{"compound": "rock-salt thulium bismuthide", "method": "r2SCAN+rVV10", "strongest Raman line efficiency [×10⁻⁹ per cm per sr]": 0, "total Raman efficiency [×10⁻⁹ per cm per sr]": 0}
{"compound": "L12 TmTl3", "method": "DFT-r2SCAN", "strongest Raman line efficiency [×10⁻⁹ per cm per sr]": 0, "total Raman efficiency [×10⁻⁹ per cm per sr]": 0}
{"compound": "rock-salt lanthanum phosphide", "method": "r2SCAN+rVV10", "strongest Raman line efficiency [×10⁻⁹ per cm per sr]": 0, "total Raman efficiency [×10⁻⁹ per cm per sr]": 0}
{"compound": "antiperovskite Y3InC", "method": "DFT-r2SCAN", "strongest Raman line efficiency [×10⁻⁹ per cm per sr]": 0, "total Raman efficiency [×10⁻⁹ per cm per sr]": 0}